First-principles data

When the (110) tetragonal Ti4WMn5 surface (#123) (film thickness 8.3 Å) is calculated with r2SCAN meta-GGA (remark: doubtful), the vacuum work function is 4.7 eV. When P-62m Pd2Si(10-10) on Cmce BaB2Se6(001) is calculated with r2SCAN+rVV10, the shortest interatomic distance across the interface is 2.46 angstrom and the interfacial dipole energy is 0.0556 eV. When monoclinic Sr2Ti6O13 (#12) is calculated with r2SCAN meta-GGA, the G-modulus is 64 GPa and the Young's modulus is 167 GPa. When monoclinic Ba3PtP (#14) is calculated with r2SCAN+rVV10, the phosphorus electric field gradient (Vzz) is 1.13 ×10²¹ V/m² and the P quadrupolar asymmetry parameter ηQ is 0.71. When ZrGa (Cmcm) is calculated with r2SCAN meta-GGA, the ε2 at 0.5 eV excluding the intraband (Drude) term is 24, the ε2 at 0.75 eV excluding the intraband (Drude) term is 28, the ε2 at 1 eV excluding the intraband (Drude) term is 23, the ε2 at 1.25 eV excluding the intraband (Drude) term is 20, the ε2 at 1.5 eV excluding the intraband (Drude) term is 19 and the ε2 at 2 eV excluding the intraband (Drude) term is 14. We ran r2SCANh on Y2CS (R-3m) and found that its theoretical minimum direct energy gap is 0.84 eV, its density ρ is 4.84 g/cm3 and its E_hull (compound itself excluded from the hull) is -55 meV/atom. When cubic V6PdSn (#200) is calculated with r2SCAN+SOC, the orbital moment μL of V with magnetisation parallel to [211] is -0.017 μB. When MgGeO3 (Pbca) is calculated with r2SCAN meta-GGA, the electron polaron coupling constant α is 1.68, the electron polaron binding energy Ep is 130 meV, the conduction-band polaron mass is 0.54 mₑ and the average LO phonon energy is 75 meV. When monolayer α-In2Se3 (octahedral In down) on Nb(100) is calculated with r2SCAN+rVV10 (remark: the sheet didn't stay whole), the work of separation without relaxation is 5.828 J m⁻², the vertical separation dz at the interface is 1.482 angstrom, the contact work function is 3.629 eV and the E_vac(with sheet) − E_vac(without sheet) is 1.005 eV. We ran r2SCAN+U on tetragonal CaYNiO4 (#107) and found that its calcium electric field gradient (Vzz) is -2.65 ×10²¹ V/m², its Ca quadrupolar asymmetry parameter ηQ is 0.00, its magnitude of CQ(Ca) is 2.61 MHz, its highest-frequency Ca NQR line is 0.560 MHz, its yttrium electric field gradient (Vzz) is -9.96 ×10²¹ V/m² and its Y quadrupolar asymmetry parameter ηQ is 0.00. When cubic SrLaZnIn (#216) is calculated with r2SCAN meta-GGA (remark: metallic, and in good metals electrons carry most of the heat), the electron thermal conductivity ke at 300 K (WF law) is 12 W/(m·K), the bulk-to-shear modulus ratio is 1.69, the longitudinal sound velocity is 3.59 km s⁻¹, the shear sound velocity is 2.06 km s⁻¹, the Debye velocity is 2.29 km s⁻¹, the Debye temperature (ΘD) is 219 K and the minimum lattice thermal conductivity is 0.44 W/(m·K). We ran r2SCAN meta-GGA on the (001) surface of RbNdW2O8 (C2/c) (ending in O over O and O) and found that its outward shift δz of outer O atoms with respect to mid-slab is 0.04 angstrom. When the (10-2) monoclinic Mn2CrSbO6 surface (#4) is calculated with r2SCAN+U, the surface energy γ is 1.1 J m⁻². We ran r2SCAN and r2SCAN+rVV10 on rhombohedral HgP2 (#160) (remark: signs depend on the cell's orientation) and found that its electro-optic coefficient r22 is 3.46 pm/V, its electro-optic coefficient r51 is -3.02 pm/V, its electro-optic coefficient r33 is 2.23 pm/V and its electro-optic coefficient r13 is -1.75 pm/V. We ran r2SCAN meta-GGA on orthorhombic Mg2VN3 (#36) and found that its degree of flatness of the equilibrium particle shape is 1.21, its dominant facet family's share of the equilibrium crystal shape (ECS) area is 35 %, its Wulff-averaged surface energy is 1.69 J m⁻² and its formation energy ΔEf for a 5 nm crystallite is -0.989 eV per atom. When monoclinic LaY2ScTe4 (#10) is calculated with r2SCAN+rVV10, the D(EF) with spin-orbit interaction is 0.66 per eV per atom.